Computed values

Compound	Symmetry	Theory	Result
C16H14N2O4Zn	#2	r²SCAN+rVV10	n(N 2p) per atom summed over filled states 3.7; occupied N 2p band center relative to the valence band maximum -4.51 eV; n(H 1s) per atom summed over filled states 0.7; occupied H 1s band center relative to the valence band maximum -5.62 eV; n(Zn 3d) per atom summed over filled states 10; occupied Zn 3d band center relative to the valence band maximum -4.11 eV
Ba4SbPO	I4mm	r²SCAN+rVV10	n(Ba 5p) per atom summed over filled states 5.9; occupied Ba 5p band center relative to the valence band maximum -13.24 eV; n(Sb 5s) per atom summed over filled states 1.8; occupied Sb 5s band center relative to the valence band maximum -7.75 eV; n(Sb 5p) per atom summed over filled states 4.9; occupied Sb 5p band center relative to the valence band maximum -0.93 eV
CrGe2LiO6	#15	r²SCAN+U	n(O 2p) per atom summed over filled states 5.1; occupied O 2p band center relative to the valence band maximum -3.43 eV
NbO7P2	#29	r²SCAN	n(Nb 4d) per atom summed over filled states 2.7; occupied Nb 4d band center relative to the valence band maximum -5.71 eV; n(P 3p) per atom summed over filled states 0.9; occupied P 3p band center relative to the valence band maximum -8.51 eV; n(O 2p) per atom summed over filled states 4.8; occupied O 2p band center relative to the valence band maximum -6.34 eV
chromium nickel phosphide CrNiP	#62	r²SCAN	n(Cr 3d) per atom summed over filled states 5.1; occupied Cr 3d band center relative to the Fermi level -2.32 eV; n(Ni 3d) per atom summed over filled states 8.8; occupied Ni 3d band center relative to the Fermi level -2.74 eV; n(P 3p) per atom summed over filled states 3.9; occupied P 3p band center relative to the Fermi level -5.50 eV
Hf-Zr-Pt compound Hf3Zr2Pt3	#193	r²SCAN	n(Hf 5d) per atom summed over filled states 2.9; occupied Hf 5d band center relative to the Fermi level -2.35 eV; n(Zr 4d) per atom summed over filled states 3.2; occupied Zr 4d band center relative to the Fermi level -2.23 eV; n(Pt 5d) per atom summed over filled states 8.8; occupied Pt 5d band center relative to the Fermi level -4.18 eV
copper aluminum zirconium sulfide CuAlZrS4	#74	r²SCAN	n(Cu 3d) per atom summed over filled states 9.7; occupied Cu 3d band center relative to the valence band maximum -1.62 eV; n(Al 3p) per atom summed over filled states 1.7; n(Zr 4d) per atom summed over filled states 2.5; n(S 3p) per atom summed over filled states 4.7; occupied S 3p band center relative to the valence band maximum -3.44 eV
Sr-Mg-Pt-In compound Sr2MgPt4In3	#115	r²SCAN	n(Pt 5d) per atom summed over filled states 9.2; occupied Pt 5d band center relative to the Fermi level -3.07 eV; n(In 5s) per atom summed over filled states 1.4; occupied In 5s band center relative to the Fermi level -5.96 eV; n(In 5p) per atom summed over filled states 2.4; occupied In 5p band center relative to the Fermi level -3.02 eV
VWRhIr	I-4m2	r²SCAN	n(V 3d) per atom summed over filled states 3.8; occupied V 3d band center relative to the Fermi level -1.93 eV; n(W 5d) per atom summed over filled states 4.9; occupied W 5d band center relative to the Fermi level -3.05 eV; n(Rh 4d) per atom summed over filled states 8.2; occupied Rh 4d band center relative to the Fermi level -3.27 eV
Nb-Mn-Ga compound Nb2Mn3Ga	#5	r²SCAN	n(Nb 4d) per atom summed over filled states 4.4; occupied Nb 4d band center relative to the Fermi level -1.78 eV; n(Mn 3d) per atom summed over filled states 5.6; occupied Mn 3d band center relative to the Fermi level -2.76 eV; n(Ga 4s) per atom summed over filled states 1.2; occupied Ga 4s band center relative to the Fermi level -7.40 eV
thallium bismuth bromide TlBiBr4	#15	r²SCAN+rVV10	n(Tl 6s) per atom summed over filled states 2.0; occupied Tl 6s band center relative to the valence band maximum -3.38 eV; n(Tl 6p) per atom summed over filled states 0.8; n(Bi 6s) per atom summed over filled states 2.0; occupied Bi 6s band center relative to the valence band maximum -9.52 eV; n(Bi 6p) per atom summed over filled states 2.0
Zr-Pd-Sn compound ZrPd8Sn2	#12	r²SCAN	n(Sn 5p) per atom summed over filled states 2.6; occupied Sn 5p band center relative to the Fermi level -3.86 eV
TlAgZrTeSeS	P21/m	r²SCAN+rVV10	n(Te 5s) per atom summed over filled states 1.8; occupied Te 5s band center relative to the Fermi level -11.61 eV; n(Te 5p) per atom summed over filled states 4.5; occupied Te 5p band center relative to the Fermi level -2.93 eV; n(Se 4p) per atom summed over filled states 4.6; occupied Se 4p band center relative to the Fermi level -3.51 eV
AgS3Sb2Te	#166	r²SCAN+rVV10	n(Ag 4d) per atom summed over filled states 9.8; occupied Ag 4d band center relative to the Fermi level -4.01 eV; n(Sb 5s) per atom summed over filled states 1.9; occupied Sb 5s band center relative to the Fermi level -8.68 eV; n(Sb 5p) per atom summed over filled states 2.4; n(Te 5s) per atom summed over filled states 1.9
Cl6Cs2CuSb	#225	r²SCAN+rVV10	n(Cs 5p) per atom summed over filled states 6.0; occupied Cs 5p band center relative to the valence band maximum -8.45 eV; n(Cu 3d) per atom summed over filled states 9.8; occupied Cu 3d band center relative to the valence band maximum -1.32 eV; n(Sb 5s) per atom summed over filled states 1.9; occupied Sb 5s band center relative to the valence band maximum -8.72 eV
Cd4Te3S	Pmn21	r²SCAN+rVV10	n(Cd 4d) per atom summed over filled states 10; occupied Cd 4d band center relative to the valence band maximum -8.21 eV; n(Te 5s) per atom summed over filled states 1.9; occupied Te 5s band center relative to the valence band maximum -10.67 eV; n(Te 5p) per atom summed over filled states 5.1; occupied Te 5p band center relative to the valence band maximum -1.86 eV